First-principles data

At the HISS level, AlB$_3$As$_2$P$_2$ (Fmm2) shows a Vickers hardness (empirical estimate) of 16.89 GPa, a longitudinal speed of sound in a polycrystal of 8.600 km/s, a transverse speed of sound in a polycrystal of 5.363 km/s and an elastic Debye temperature of 722.0 K.